Simulation summary

Task: estimate the DFT-r2SCAN result for VO (space group P4/nmm).
Answer: unit cell volume (Z = 2) 35.37 Å³